ordered Mg0.8Zn0.2O in I4/m by r2SCAN (remark: doubtful) → direction-averaged hole mass mh (harmonic mean) 2.270 m₀
BaMg5Au2 in Immm by optPBE-vdW → electronic DOS in a window of about ±0.4 eV centered on the Fermi energy 0.565 states/eV per atom
La2AgS4 in P2_1/c by r2SCAN → energy above the convex hull 28 meV atom⁻¹, crystal binding energy relative to isolated atoms 5.06 eV per atom, mass density 5.24 g/cc
Y6FeTe2 in P-62m by r2SCAN+rVV10 → bulk modulus 59 GPa
MoPt2-type VPt2 by r2SCAN → mass density 16.78 g/cc, energy above the lowest-energy combination of other phases -40 meV atom⁻¹, crystal binding energy relative to isolated atoms 5.96 eV per atom, N(EF) 0.55 per eV per atom
LaPd2Sn in Pmma, (001) surface by RPBE → DFT-RPBE adsorption energy E_ads of C 3.47 eV, adsorption energy of CH3 calculated with the RPBE functional 1.00 eV, RPBE adsorption energy difference ΔE_C − ΔE_CH3 2.47 eV
Sc4IrGe8 in Pmm2 by r2SCAN → scandium 3d density of states at the Fermi energy per eV per scandium atom 0.47, iridium 5d density of states at the Fermi energy per eV per iridium atom 0.49, germanium 4s density of states at the Fermi energy per eV per germanium atom 0.029, germanium 4p density of states at the Fermi energy per eV per germanium atom 0.24
aluminum tungstate in Pbcn by r2SCAN → bulk modulus 54 GPa
orthorhombic Sr3SiO(100)/trigonal Ba3MgNb2O9(11-20) by r2SCAN+rVV10 → interfacial work of separation 0.84 J/m^2, shortest film–substrate distance 2.43 Å, dipole-induced potential shift at the interface -0.92 eV
BaCaLa in P4/nmm, (100) surface, slab thickness = 3.9 Å by r2SCAN (remark: doubtful: a label or description may not fit the structure that was computed) → surface energy γ 0.48 J/m^2
Mn3Fe5 in Pmm2 by r2SCAN → worst-axis ρ0λ 103 ×10⁻¹⁶ Ω m²
BiCdS2Br in C2/m by r2SCAN → Pugh's ductility index (B/G) 1.90, longitudinal sound velocity 3.30 km/s, shear wave velocity 1.83 km/s, average sound speed v_avg 2.04 km/s, Debye temperature θD 207 K, κph,min 0.45 W/m·K
Ca3AsCl3 in Pm-3m, point defect As_Cl by r2SCAN+rVV10 with HSE06 band edges → number of unpaired electrons per defect of charge +1 1, number of unpaired electrons per defect of charge 0 2, number of unpaired electrons per defect of charge -1 1, number of unpaired electrons per defect of charge -2 0.00
CoNi8 in P-3m1, (01-11) surface by r2SCAN → surface energy γ 2.42 J/m^2
Rb2CaBe2Se4 in C2/m by r2SCAN+rVV10 → electron effective mass along the b axis 0.25 m₀, effective electron mass in the c direction 0.61 m₀, effective electron mass along a* 1.1 m₀
1T-HfSe2 in P-3m1 by r2SCAN+rVV10 shifted to the HSE06 gap → long-wavelength refractive index 3.06, optical dielectric constant 9.37, n(589 nm) 3.89, Δn(λ → ∞) 0.479, birefringence (λ = 589 nm) 0.894, direct optical absorption onset E_onset at 1 μm⁻¹ 2.25 eV [observed: refractive index = 2.84 (at 589 nm, only one index listed), electronic permittivity = 8.05 (CdI2 type, in the basal plane, 298 K, infrared reflectance)]